We ran HSE on C8H9BCuF6N4 (#125) and found that its calculated least direct gap is 3.97 eV. We ran HSE on AlLiP2S6 (#15) and found that its calculated least direct gap is 3.85 eV and its calculated band gap with spin-orbit coupling is 3.68 eV. We ran HSE on Li2O (#141) and found that its calculated least direct gap is 4.26 eV. We ran r²SCAN on BaIn2O6Sr2 (#107) and found that its calculated least direct gap is 2.16 eV. We ran HSE on BaCl5Gd (#15) and found that its calculated least direct gap is 5.23 eV. When CsMnP (#129) is calculated with HSE, the calculated least direct gap is 1.54 eV. When In2USnCl8 (P-1) is calculated with HSE, the calculated least direct gap is 2.41 eV. When AlO7P2Rb (#2) is calculated with r²SCAN, the calculated least direct gap is 6.22 eV.